Calculated properties

* Al3N2P (P3m1, #156): PET-MAD-S 1.6 (machine-learned potential) bulk elastic modulus 145 GPa
* FeLiP (Pnma, #62): DFT-r2SCAN largest atomic magnetic moment 2.55 μB, magnetization 0.00 T, modulus of the electron spin polarization P(EF) 0.0 %, energetic preference for ferromagnetism over the lowest-lying alternative ordering -203 meV per magnetic atom
* ZnNiLiSi (F-43m, #216): DFT-r2SCAN density ρ 5.70 g/cc, energy above the convex hull of competing phases 57 meV per atom, atomization energy per atom 3.41 eV/atom, DOS at the Fermi level 0.25 per eV per atom
* A15 PtV3 (Pm-3n, #223): LAK (remark: doubtful: it includes the strain energy of another functional's geometry) ΔHf -0.5 eV/atom
* Be2MgAs2 (P-3m1, #164): DFT-r2SCAN bulk elastic modulus 82 GPa
* Zr3HfN4 (Cmmm), on the lattice of Zr3TiN4: DFT-PBEsol room-temperature resistivity 11 μΩ-cm
* Ga3TiHfSb (Cmcm, #63): DFT-r2SCAN shear modulus μ 66 GPa, Young's modulus 164 GPa
* NbKN2 (Pbca, #61): DFT-HSE06 volume 18 Å^3/atom
* NiSe (P63/mmc), on the lattice of NiS: vdW-DF2 magnetic moment per atom 0.0 μB/atom
* GaAlN2 (R3m), +1% uniaxial strain along [1-100], other dimensions held: DFT-PBEsol mean nearest-neighbour distance 1.911 angstrom, shortest N nearest-neighbour distance 1.893 angstrom, maximum first-shell N–neighbour separation r_max 1.962 angstrom
* K3As7 (P63, #173): r²SCAN+rVV10 density ρ 3.21 g/cc, atomization energy per atom 2.83 eV/atom
* KCo2As2 (I4/mmm): DFT-r2SCAN density ρ 5.33 g/cc, atomization energy per atom 3.58 eV/atom, DOS at the Fermi level 0.358 per eV per atom
* germanium carbide (R-3m, #166), (0001) biaxial strain, ε∥ = +2.4%, ε⊥ = 0: HSE06@PBE theoretical minimum direct band gap 2.070 eV
* RuMnSr2O6 (I4/m, #87): DFT-r2SCAN density ρ 5.99 g/cc, energy above the convex hull of competing phases 11 meV per atom, atomization energy per atom 5.35 eV/atom, DOS at the Fermi level 0.08 per eV per atom
* Al2CuSi2N5 (P21, #4): DFT-r2SCAN bulk elastic modulus 220 GPa
* IrRhMg2 (Imm2, #44): DFT-PBE magnetic moment per atom 0.0 μB/atom